Calculated properties

With r²SCAN+U, we obtain for the magnesium vanadium oxide Mg₄VO₅ (I4/m, tetragonal) a bulk modulus of 171 GPa. With DFT-r2SCAN, we obtain for the Dy-Rh-Bi compound DyRhBi (P6̄2m, hexagonal) a bulk modulus of 107 GPa. With DFT-r2SCAN, we obtain for VFe2Pt3 (P4/mmm) a bulk modulus of 230 GPa. Calculations on the Sr-Zn-Sn compound SrZnSn₂ (P2₁/m, monoclinic) with PET-MAD-S 1.6 (machine-learned potential) yield a bulk modulus of 43 GPa. With DFT-r2SCAN, we obtain for the zirconium titanium oxide Zr₂TiO₆ (Pbcn, orthorhombic) a bulk modulus of 180 GPa. Calculations on the Li-Ni-Ga compound LiNiGa₂ (P4/mmm, tetragonal) with r²SCAN+rVV10 yield a bulk modulus of 89 GPa. With DFT-r2SCAN, we obtain for the Sr-Ag-In compound SrAg₆In₂ (P4/mmm, tetragonal) a bulk modulus of 63 GPa. With r²SCAN+U, we obtain for the manganese palladium oxide MnPdO₄ (P2₁/c, monoclinic) a bulk modulus of 219 GPa. With DFT-PBEsol, we obtain for the Ni-Rh-Ga compound NiRh₂Ga₃ (P4/mmm, tetragonal) a bulk modulus of 197 GPa. Calculations on PtSc6S4 (Cmcm) with DFT-r2SCAN yield a bulk modulus of 102 GPa. Calculations on the tantalum manganese boride TaMnB (P6̄2m, hexagonal) with DFT-r2SCAN yield a bulk modulus of 306 GPa. Calculations on Zn2B2O5 (P-1) with DFT-r2SCAN yield a bulk modulus of 136 GPa.